Computed values

According to optB86b-vdW, YCuAu2 (#123) has a unit cell volume of 75.80 Å³ and a number of atoms in the cell of 4.

According to LDA, CsTiO6I (#149) has a unit cell volume of 154.2 Å³ and a number of atoms in the cell of 9.

According to optB86b-vdW, SrIn2 (#194) has a unit cell volume of 175.4 Å³ and a number of formula units Z of 2.

At the r2SCAN level, MgCr2HfS6 (R3) shows a unit cell volume (hexagonal axes, 30 atoms) of 565.8 Å³.

According to r2SCAN, ScCoIr2Ga4 (#166) has a unit cell volume (hexagonal axes, Z = 3) of 358.1 Å³.

According to r2SCAN, BaY3Si2 (#2) has a unit cell volume (72 atoms) of 2271 Å³.

At the SevenNet-0 (machine-learned potential) level, Heusler MnNi2Al shows a unit cell volume of 193.3 Å³ and a number of atoms in the cell of 16.

At the revTPSS level, rock-salt RbBr (Fm-3m) shows a unit cell volume of 343.9 Å³ and a number of formula units Z of 4.

At the vdW-DF-C09 level, HfZn8 (#139) shows a unit cell volume (18 atoms) of 261.9 Å³.

At the optB88-vdW level, Ru3NiGeSi3 (#6) shows a unit cell volume (8 atoms) of 111.5 Å³ and a volume per atom of 13.94 Å³.

According to r2SCAN, AgGaSnSe4 (I-4) has a unit cell volume of 382.3 Å³ and a number of formula units Z of 2.

According to PET-MAD-S 1.6 (machine-learned potential), KAgTe (#187) has a unit cell volume (3 atoms) of 97.71 Å³.

According to r2SCAN+rVV10, Hf4HgF2 (P-3m1) has a unit cell volume of 128.0 Å³ and a number of atoms in the cell of 7.

At the r2SCAN level, TiNb2N3 (#123) shows a unit cell volume of 124.4 Å³ and a number of atoms in the cell of 12.

At the PET-MAD-S 1.6 (machine-learned potential) level, zinc-blende Si0.5Ge0.5 shows a unit cell volume of 171.3 Å³ and a number of atoms in the cell of 8.

According to MS-B86bl, Be2Cd2SeTe3 (Amm2) has a unit cell volume of 435.4 Å³ and a number of atoms in the cell of 16.

According to PBEsol, MgCdHgS3 (#156) has a unit cell volume of 145.6 Å³, a number of atoms in the cell of 6 and a volume per atom of 24.26 Å³.

According to r2SCAN+U, Sr2NiRhO6 (#87) has a unit cell volume (Z = 2) of 240.0 Å³.

According to r2SCAN, TiP-type ZrAs (P63/mmc) has a unit cell volume (Z = 4) of 163.9 Å³.

According to LDA, VP4 (vanadium tetraphosphide) (#15) has a unit cell volume (Z = 4) of 303.5 Å³.

According to r2SCAN, Mn2Fe3Al4 (I4/mmm) has a unit cell volume (18 atoms) of 233.6 Å³ and a volume per atom of 12.98 Å³.

According to r2SCAN+rVV10, Sn3Ta2O6 (#193) has a unit cell volume of 365.4 Å³ and a number of atoms in the cell of 22.

According to r2SCAN, BaSrSeTe (R3m) has a unit cell volume (hexagonal axes) of 445.8 Å³ and a number of atoms in the cell of 12.

According to r2SCAN, fluorite-type copper dialuminide has a unit cell volume of 188.5 Å³ and a number of formula units Z of 4.

At the HSE03 level, MgSeS (#8) shows a unit cell volume (6 atoms) of 135.2 Å³ and a volume per atom of 22.54 Å³.

According to r2SCAN, K2GeOS2 (#36) has a unit cell volume (24 atoms) of 619.0 Å³ and a volume per atom of 25.79 Å³.

At the PET-OMat-S (machine-learned potential) level, TiCr2TaC2 (#194) shows a unit cell volume of 137.7 Å³, a number of formula units Z of 2 and a volume per atom of 11.48 Å³.

At the SevenNet-0 (machine-learned potential) level, Fe2MnPt3Ni2 (#65) shows a unit cell volume of 205.9 Å³ and a number of atoms in the cell of 16.

At the PBE level, ZrTa3Si4 (#25) shows a unit cell volume (Z = 1) of 133.0 Å³.

At the HSE06 level, Mg2Ga2PN (#74) shows a unit cell volume of 397.0 Å³ and a number of formula units Z of 4.

At the LDA level, ordered AlP0.5As0.5 (#166) shows a unit cell volume (hexagonal axes, 12 atoms) of 200.5 Å³ and a volume per atom of 16.71 Å³.

According to optB88-vdW, NiZnGaAl (#216) has a unit cell volume (16 atoms) of 223.8 Å³.